## TaSi2(10-10)/Si(001) contact with B dopant atoms on interfacial Si sites, 1.12×10¹⁴ per cm²
hybrid DFT (HSE06) results
remark: a nearly equal site gives another shift; the contact is strongly strained; this method puts another site lower; an idealized interface; the same calculation in r2SCAN failed its lab check
energy with respect to the main interfacial site when replacing Si in the silicon interior: 0.82 eV
site energy when replacing a host atom in the third silicon atomic layer, with the main interface site taken as zero: 0.28 eV
E_rel (substitutional, Si atomic layer 2, main interface site = 0): 0.00 eV
relative energy when substituting for Si in the first TaSi2 atomic layer (main interface site = 0): -0.06 eV
ΔE (main interface site → interfacial interstitial site): -0.07 eV
energy for Si-site substitution in the TaSi2 interior with respect to the main interfacial site: 0.74 eV

## Be3O4Zn in I-42m, tetragonal, electron carriers
r²SCAN + spin-orbit coupling results
(PF/τ)_max (300 K): 2.8 ×10¹⁰ W/(m K² s)
(PF/τ)_max (600 K): 7.7 ×10¹⁰ W/(m K² s)
(PF/τ)_max (900 K): 14 ×10¹⁰ W/(m K² s)

## BaN2Zr in P4/nmm, tetragonal, at 16 GPa
DFT-PBEsol results
remark: doubtful: two programs disagree under PBEsol
mean clamped-ion dielectric constant: 9.176
directionally averaged long-wavelength refractive index: 3.029

## amorphous Ge0.9Y0.1O1.95 on GaN
r²SCAN with hybrid band edges results
remark: a learned potential made the glass
valence-edge offset (barrier for holes): 2.16 eV

## Au2Cs2Sn in Fdd2, orthorhombic
DFT (r2SCAN) results
volume per atom: 37.5 Å³/atom

## Ca2O12Si4Zr in P2_1/m, monoclinic, p-type carriers
r²SCAN + spin-orbit coupling results
Seebeck coefficient at 600 K and a carrier concentration of 1e+18 cm⁻³: 764 μV/K
Seebeck coefficient at 600 K and a carrier concentration of 1e+19 cm⁻³: 565 μV/K
Seebeck coefficient at 600 K and a carrier concentration of 1e+20 cm⁻³: 367 μV/K
Seebeck coefficient at 600 K and a carrier concentration of 1e+21 cm⁻³: 173 μV/K

## Bi2AsS2 in C2/m, holes
r²SCAN + spin-orbit coupling results
remark: The undoped crystal's own electrons and holes change the coefficient by 10 μV/K or more up to 10¹⁹ per cm³ at 300 K, up to 10¹⁹ at 600 K and up to 10²⁰ at 900 K, and the second set's often at heavier doping and lower temperature too. Those values, of which some even have their sign reversed, hang on the gap, and on giving electrons and holes the same relaxation time. r2SCAN usually makes a gap too narrow. HSE06 gives these bands a gap of 0.12 eV
highest power factor normalised by the relaxation time at 600 K with a Seebeck coefficient of magnitude no less than 100 microvolts per K: 5.0 ×10¹⁰ W/(m K² s)

## Al2AsGeNa in P3m1, trigonal
r²SCAN+rVV10 results
volume per atom: 21.5 Å³/atom

## Ag2HgSiS4 in Pmn21, -4.5% biaxial strain in the (001) plane, other dimensions held
DFT-PBEsol results
strong-absorption onset (α = 10 μm⁻¹): 2.320 eV
R at 589 nm: 28.60 %
refractive index at 589 nm: 3.255
imaginary refractive index (589 nm): 0.362
refractive index at 193 nm: 2.089
imaginary refractive index (193 nm): 1.888

## Al2NbSc in P4/mmm, tetragonal
DFT (r2SCAN) results
reflection dip wavelength λ_dip: 490 nm
reflectivity at the dip: 45 %

## Li7NbO6 in R3, rhombohedral, Mg-on-Li substitution (Mg_{Li}), site 3a at 0 0 0
r²SCAN with HSE06 band edges results
remark: further charges may be stable; The perfect crystal gains by a distortion that a defect or a carrier set off in another calculation, so it is probably unstable at 0 K, and these numbers are for the undistorted form
zero-phonon line for hole capture in charge state 0: 4.04 eV
d_FC (hole capture, initial charge state 0): 1.05 eV
avg. phonon energy (h⁺ capture at q = 0): 84 meV
lower bound on the Huang–Rhys factor S for hole capture in charge state 0: 12.4
classical nonradiative hole-trapping barrier (defect charge 0 before capture): 2.13 eV
photoluminescence peak energy for radiative recombination of a valence-band hole with the defect in charge state 0: 2.99 eV

## ZrGeTe in P4/nmm
r²SCAN+D4 results
D_calc: 6.98 g/cm3
energy relative to the most stable decomposition products: -55 meV atom⁻¹
electronic DOS g(E_F): 0.19 per eV per atom
experiment: density 7.51 g/cm³ (tetragonal, directly measured, not X-ray)